First-principles data

AuSn4 with Pb on 6 of 16 Sn sites / r2SCAN / volume change on forming from the elements 1.44 % / heat of formation -0.0635 eV/atom / energy above competing phases 0.039 eV/atom
Cu9Ga4 with 11 of 36 Cu atoms replaced by Ni and 6 of 16 Ga atoms by Pb / r2SCAN (remark: it fails the test of stability) / volume change on forming from the elements -10.9 % / heat of formation -0.0418 eV/atom / energy above competing phases 0.11 eV/atom